{"compound": "film of Ga3Y on a-HfO2", "method": "r²SCAN with HSE06 band edges", "remark": "a learned potential made the glass; doubtful", "p-type Schottky barrier height [eV]": 4.43}
{"compound": "film of Cu3V on a-ZrO2", "method": "r²SCAN with HSE06 band edges", "remark": "a learned potential made the glass; doubtful", "p-type Schottky barrier height [eV]": 3.88}
{"compound": "film of largely disordered Zr3Pt on a-HfO2, interfacial oxygen 2 nm⁻²", "method": "r²SCAN with HSE06 band edges", "remark": "a learned potential made the glass; doubtful", "p-type Schottky barrier height [eV]": 4.369}
{"compound": "a-Nb0.9Ta0.1O2.5/GaN heterojunction", "method": "r²SCAN with hybrid band edges", "remark": "a learned potential made the glass", "valence band lineup (GaN measured from Nb0.9Ta0.1O2.5) [eV]": 1.262}
{"compound": "a-Ga0.6P0.4O1.9/GaN heterojunction", "method": "r²SCAN with hybrid band edges", "remark": "a learned potential made the glass", "valence band lineup (GaN measured from Ga0.6P0.4O1.9) [eV]": 1.877}
{"compound": "film of Mn3Co on a-SiO2", "method": "r²SCAN with HSE06 band edges", "remark": "a learned potential made the glass; doubtful", "p-type Schottky barrier height [eV]": 4.93}
{"compound": "InMn on amorphous Al2O3", "method": "r²SCAN with HSE06 band edges", "remark": "a learned potential made the glass; doubtful", "p-type Schottky barrier height [eV]": 4.266}
{"compound": "film of MnTi on a-ZrO2", "method": "r²SCAN with HSE06 band edges", "remark": "a learned potential made the glass; doubtful", "p-type Schottky barrier height [eV]": 4.12}
{"compound": "film of Fe3Ta on a-ZrO2", "method": "r²SCAN with HSE06 band edges", "remark": "a learned potential made the glass; doubtful", "p-type Schottky barrier height [eV]": 3.89}
{"compound": "film of largely disordered RhTi on a-ZrO2", "method": "r²SCAN with HSE06 band edges", "remark": "a learned potential made the glass; doubtful", "p-type Schottky barrier height [eV]": 4.088}
{"compound": "a-Sr0.9Al0.1O1.05/GaN heterojunction", "method": "r²SCAN with hybrid band edges", "remark": "a learned potential made the glass", "valence band lineup (GaN measured from Sr0.9Al0.1O1.05) [eV]": 0.041}
{"compound": "largely disordered Al3Be on amorphous ZrO2 with 7 O/nm² between them", "method": "r²SCAN with HSE06 band edges", "remark": "a learned potential made the glass; doubtful", "p-type Schottky barrier height [eV]": 4.425}
{"compound": "Co3Zr on amorphous ZrO2", "method": "r²SCAN with HSE06 band edges", "remark": "a learned potential made the glass; doubtful", "p-type Schottky barrier height [eV]": 3.90}
{"compound": "film of AuMg on a-HfO2", "method": "r²SCAN with HSE06 band edges", "remark": "a learned potential made the glass; doubtful", "p-type Schottky barrier height [eV]": 4.32}
{"compound": "film of largely disordered La3Ir on a-Al2O3, interfacial oxygen 2 nm⁻²", "method": "r²SCAN with HSE06 band edges", "remark": "a learned potential made the glass; doubtful", "p-type Schottky barrier height [eV]": 5.364}
{"compound": "film of crystalline Ir3Nb on a-Al2O3, interfacial oxygen 2 nm⁻²", "method": "r²SCAN with HSE06 band edges", "remark": "a learned potential made the glass; doubtful", "p-type Schottky barrier height [eV]": 3.511}
{"compound": "Al3Ag on amorphous HfSiO4", "method": "r²SCAN with HSE06 band edges", "remark": "a learned potential made the glass; doubtful", "p-type Schottky barrier height [eV]": 4.94}
{"compound": "Os3Y on amorphous HfO2", "method": "r²SCAN with HSE06 band edges", "remark": "a learned potential made the glass; doubtful", "p-type Schottky barrier height [eV]": 4.265}
{"compound": "AlN(000-1)/MgIn interface", "method": "r²SCAN with HSE06 band edges", "remark": "this method failed its lab check", "p-type Schottky barrier height [eV]": 4.28}
{"compound": "P63/mmc Er(10-11) on Pm-3m KHgF3(110)", "method": "r²SCAN+rVV10 with HSE06 band edges", "remark": "this method failed a lab check: a barrier's change between two metals on one substrate; 4f levels left out", "p-type Schottky barrier height [eV]": 1.93}
{"compound": "Ba on amorphous ZrO2", "method": "r²SCAN with HSE06 band edges", "remark": "a learned potential made the glass; doubtful", "p-type Schottky barrier height [eV]": 4.32}
{"compound": "a-Ho2O3/4H-SiC heterojunction", "method": "r²SCAN with hybrid band edges", "remark": "a learned potential made the glass; 4f levels left out", "valence band lineup (4H-SiC measured from Ho2O3) [eV]": 2.598}
{"compound": "film of Ta3Sb on a-Al2O3", "method": "r²SCAN with HSE06 band edges", "remark": "a learned potential made the glass; doubtful", "p-type Schottky barrier height [eV]": 4.215}
{"compound": "Fm-3m HoTe(100) contact on R-3m Ge4As2Te7(0001)", "method": "r²SCAN+rVV10 with HSE06 band edges", "remark": "this method failed a lab check: a barrier's change between two metals on one substrate; 4f levels left out", "p-type Schottky barrier height [eV]": 0.31}